Calculated properties

## hexagonal Zr3Co2RhGa3 in P-62m, #189
r2SCAN meta-GGA results
⟨V_Bader⟩(Zr): 14.0 Å³
⟨V_Bader⟩(Co): 17.3 Å³
⟨V_Bader⟩(Rh): 19.2 Å³
⟨V_Bader⟩(Ga): 16.1 Å³

## hexagonal Ca2SeS in P63/mmc, #194, (10-13) surface
r2SCAN+rVV10 results
surface energy: 0.92 J m⁻²

## trigonal BaLaIn2Sn2 in P-3m1, #164
r2SCAN meta-GGA results
N_5p(E_F) of Sn in states/(eV·Sn atom): 0.26

## monoclinic CaH4S2Br2 in C2/m, #12
vdW-DF-cx results
remark: without LO-TO splitting
highest phonon wavenumber at q = 0 (without LO–TO splitting): 2433 cm-1

## triclinic Sc6Si10O29 in P-1, #2
r2SCAN meta-GGA results
high-frequency relative permittivity: 3.13
wavenumber of the lowest optical phonon at the Γ point: 48 cm-1
wavenumber of the highest vibrational mode at the Brillouin zone center with TO–LO splitting: 1227 cm-1

## Rh2O3(II)-type Fe2O3 in Pbcn
GGA-PBEsol results
DOS within ~0.4 eV of E_F: 0.800 states/eV per atom
spin polarisation near the Fermi level: -82.07 %
maximum atom-resolved spin moment: 0.858 μ_B
observed: Fe2O3 (α, corundum, R-3c): ordered moment = 5 μB (for Fe, approximate, neutron diffraction)

## monoclinic K2PuO4(O2) in C2/m, #12
r2SCAN meta-GGA results
m_e* (3° from [100]): 21 m_e
electron effective mass at 3° from the normal to the ab plane: 27 m_e

## CsHgN in C2/m
r2SCAN+rVV10 results
N NQCC (absolute value): 3.31 MHz
highest NQR transition frequency for N: 3.31 MHz